{"compound": "chantalite (Al2CaH4O8Si)", "method": "r2SCAN", "bulk modulus B [GPa]": 103}
{"compound": "Ge4Ir3PtSr2", "space_group": "P-4m2", "method": "r2SCAN", "bulk modulus B [GPa]": 132}
{"compound": "Ba2HfMnSe5", "space_group": "Cmc21", "method": "r2SCAN+rVV10", "energy above the convex hull [meV per atom]": 34, "cohesive energy [eV per atom]": 4.92, "density ρ [g/cm³]": 5.96, "E_form (SOC) [eV per atom]": -1.794}
{"compound": "BaS2Te", "space_group": "Imm2", "method": "r2SCAN+rVV10 and r2SCAN", "maximum longitudinal piezoelectric stress coefficient [C/m2]": 0.42, "absolute value of the hydrostatic piezoelectric charge coefficient [pC/N]": 17.6, "maximum longitudinal g coefficient [mV m/N]": 407, "highest electromechanical coupling constant K² (thickness mode) [%]": 4.3, "highest thickness-shear piezoelectric coupling K² [%]": 12.9, "largest effective transverse piezoelectric coefficient of a clamped film [C/m2]": 0.61}
{"compound": "CeDyS3", "space_group": "P21/m", "method": "r2SCAN", "net magnetisation (Dy-4f moments not included) [μB per formula unit]": 1, "μ_0M excluding Dy 4f moments [T]": 0.099}
{"compound": "Sc2WH6", "space_group": "Fm-3m", "method": "HSE06", "computed E_g (direct) [eV]": 1.58, "computed electronic band gap E_g with SOC included [eV]": 1.48, "computed E_g^dir (with SOC) [eV]": 1.48}
{"compound": "Co2IrCu3Al3", "space_group": "Fmm2", "method": "r2SCAN", "density of states N(E) averaged over approximately E_F ± 0.4 eV [states/eV per atom]": 0.505, "ΔE_mix vs. I4mm CoCuAl and I4mm IrCuAl [meV per atom]": 2.596}
{"compound": "AgGaSn", "space_group": "Cm", "method": "r2SCAN", "real permittivity ε′ at 633 nm": -28, "imaginary part of the relative permittivity at 633 nm": 27}
{"compound": "Ta2O5-SiO2-TeO2 glass (44.1 mol% SiO2 and 8.8 mol% TeO2, balance Ta2O5)", "method": "r2SCAN+rVV10", "remark": "a learned potential made the glass", "density ρ [g/cm³]": 5.87}
{"compound": "AgCoTa", "space_group": "Cmcm", "system": "under uniaxial strain of +1.6% in the [010] direction", "method": "PET-MAD-S 1.6 (machine-learned potential)", "cell volume per atom [A^3/atom]": 15.1}
{"compound": "CuAu-ordered AlGaN2", "system": "m/n superlattice, m = 1, n = 1", "method": "LDA", "cell volume per atom [A^3/atom]": 10.7}
{"compound": "C2Ta2Zr", "space_group": "R-3m", "method": "r2SCAN", "heat of formation [eV per atom]": -0.80}